First-principles data

compound & symmetry & method & remark & result \\
\hline
NiAs-type VS & P63/mmc & PBEsol+DMFT & - & Sommerfeld coefficient γ 6.720 mJ/(mol K²) \\
Ti₄SnGeN₂ & P-6m2 & r²SCAN & - & energy above hull (E_hull) 56 meV per atom; cohesive energy per atom 5.65 eV atom⁻¹; electronic DOS g(E_F) 0.62 per eV per atom; bare Sommerfeld coefficient 11.76 mJ/(mol K²); calculated density 6.30 g/cc; formation energy per atom including spin-orbit coupling -1.223 eV atom⁻¹ \\
La₄Rh₃ & I-43d & r²SCAN & - & S_vib(50 K) 79.1 J/(mol K); S_vib(100 K) 174.3 J/(mol K); S_vib(200 K) 288.4 J/(mol K); S_vib(298 K) 356.3 J/(mol K); S_vib(600 K) 477.4 J/(mol K); S_vib(1000 K) 566.3 J/(mol K) \\
Sr₆Zn₅In & Cmmm & r²SCAN & - & energy above hull (E_hull) 46 meV per atom; cohesive energy per atom 1.94 eV atom⁻¹; electronic DOS g(E_F) 0.67 per eV per atom; bare Sommerfeld coefficient 18.8 mJ/(mol K²); calculated density 4.45 g/cc \\
Ta3NbN4 & P-6m2 & PBEsol+DMFT & - & Sommerfeld coefficient γ 0.648 mJ/(mol K²) \\
hexagonal MnFeGe & - & r²SCAN & - & energy above hull (E_hull) 84 meV per atom; cohesive energy per atom 4.00 eV atom⁻¹; electronic DOS g(E_F) 0.49 per eV per atom; bare Sommerfeld coefficient 3.45 mJ/(mol K²); calculated density 7.71 g/cc \\
Ba₇AsS₅ & Cmcm & r2SCAN+rVV10 & - & energy above hull (E_hull) 31 meV per atom; cohesive energy per atom 4.74 eV atom⁻¹; electronic DOS g(E_F) 0.22 per eV per atom; bare Sommerfeld coefficient 6.6 mJ/(mol K²); calculated density 4.42 g/cc \\
Mo₃GaC₂ & P6₃/mmc & PBEsol+DMFT & - & Sommerfeld coefficient γ 10.626 mJ/(mol K²) \\
Sc₃AlSi₂ & Immm & r2SCAN, quasi-harmonic to first order, at constant pressure, with the electrons' part, if any & - & C_P (r²SCAN, T = 300 K) 138.6 J/(mol K) \\
FeRhSe₂ & P-4m2 & PBEsol+DMFT & - & Sommerfeld coefficient γ 5.516 mJ/(mol K²) \\
ScRh2Pt2In3 & Cm & PBEsol+DMFT & doubtful: the cells may differ in a second way, such as a distortion that only some of them made, so their differences needn't come from the stated change & Sommerfeld coefficient γ 6.648 mJ/(mol K²) \\
SrGeIrO₆ & P-31c & r²SCAN & - & S_vib(50 K) 14.4 J/(mol K); S_vib(100 K) 46.8 J/(mol K); S_vib(200 K) 114.3 J/(mol K); S_vib(298 K) 173.7 J/(mol K); S_vib(600 K) 306.0 J/(mol K); S_vib(1000 K) 414.9 J/(mol K) \\
Co₂Ni₅Pt₂ & C2/m & r²SCAN & - & energy above hull (E_hull) 33 meV per atom; cohesive energy per atom 4.96 eV atom⁻¹; electronic DOS g(E_F) 0.95 per eV per atom; bare Sommerfeld coefficient 20.07 mJ/(mol K²); calculated density 12.5 g/cc; formation energy per atom including spin-orbit coupling -0.056 eV atom⁻¹ \\
Al₂O₃-doped ZnO glass (11.7 mol% Al₂O₃) & - & r2SCAN+rVV10 & a learned potential made the glass & vibrational entropy at 300 K 2.56 k_B per atom; E_ZPE 65.6 meV per atom \\
amorphous Hf40La36Zr24 oxynitride with 25% N & - & r2SCAN+rVV10 & a learned potential made the glass & vibrational entropy at 300 K 2.72 k_B per atom; E_ZPE 60.9 meV per atom \\
ordered Hf₀.₅Zr₁.₅Pt & P4mm & r²SCAN & - & energy above hull (E_hull) 49 meV per atom; cohesive energy per atom 6.58 eV atom⁻¹; electronic DOS g(E_F) 0.47 per eV per atom; bare Sommerfeld coefficient 3.33 mJ/(mol K²); calculated density 11.8 g/cc; formation energy per atom including spin-orbit coupling -0.774 eV atom⁻¹ \\